Calculated properties

Calculations on monoclinic GeIn₂Li₂Se₆ [Cc, #9] with r2SCAN+rVV10 yield a hydrogenic donor ionization energy ED of 52.8 meV, an aB* of a hydrogen-like donor of 13.9 Å and a static relative permittivity εr screening a point charge of 9.9.